DFT results

monoclinic TlCdIBr2 (space group P2_1/m); r²SCAN shifted to the HSE06 gap+SOC; nb(589 nm): 2.22; index of refraction at 589 nm for light polarized 26° from the c-axis: 2.23; real part of the refractive index at 589 nm with the electric field 18° off the a axis: 2.29
orthorhombic gold difluoride (space group Immm); r²SCAN+rVV10 shifted to the HSE06 gap; refractive index at 589 nm for light polarized along a: 3.25; nb(589 nm): 1.68; n (E ∥ c, λ = 589 nm): 1.82
monoclinic cobalt aluminum fluoride (CoAl2F9) (space group C2/m); r²SCAN+U shifted to the HSE06 gap; real part of the refractive index at 589 nm with the electric field 33° off the a axis: 1.43; index of refraction at 589 nm for light polarized 33° from the c-axis: 1.46; RI at 589 nm (vibration direction 3° from b): 1.46
monoclinic NH4FePO4·H2O (space group Pc); r²SCAN+U+rVV10 shifted to the HSE06 gap; nb(589 nm): 1.63; real part of the refractive index at 589 nm with the electric field 50° off the a axis: 1.65; index of refraction at 589 nm for light polarized 12° from the c-axis: 1.67